RbK2CeF8 (I-4m2, no. 119) by r2SCAN meta-GGA → magnetization 0.053 T, Fermi-level spin polarization -100 %
Na3Pu3SnS8 (R-3m, no. 166) by r2SCAN meta-GGA → magnetization 0.47 T, Fermi-level spin polarization 83 %